orthorhombic CdCaSi (Pnma)
functional: r2SCAN+rVV10
cell volume V: 266.0 Å³
number of formula units Z: 4

orthorhombic AlHg2CuTe4 (Pmn21)
functional: DFT-LDA
cell volume V: 474.5 Å³
number of atoms in the cell: 16